We ran r2SCAN+rVV10, harmonic on strontium platinum arsenide (SrPtAs) (P2₁3, no. 198) and found that its lowest cell-doubling phonon frequency (r2SCAN, negative if imaginary) is 38 cm⁻¹, its highest zone-centre mode frequency from r²SCAN, neglecting LO–TO splitting is 253 cm⁻¹, its softest optical mode frequency at the Γ point (r2SCAN, negative for an unstable mode) is 51 cm⁻¹, its mean vibrational frequency from the r²SCAN functional is 130 cm⁻¹, its DFT-r2SCAN zero point energy is 24.1 meV per atom and its first phonon bandgap edge ratio f_upper/f_lower from vdW-corrected r2SCAN (1 when no gap exists) is 1.08.